Calculations on GaCu2Ge (space group P2_1/m) with DFT (r2SCAN) yield a total spin moment of 0.00 μB/formula unit.

With r2SCAN+U+rVV10, we obtain for CoO3CF (space group P-1) a magnetic moment per formula unit of 0.00 μB.

With DFT (r2SCAN), we obtain for CuCo3Ru (space group R3m) (remark: another spin order may be lower) a total magnetic moment of 6.06 μB/formula unit.

With DFT (r2SCAN), we obtain for Mg4ZnTe5 (space group R3m) a total spin moment of 0.00 μB/formula unit.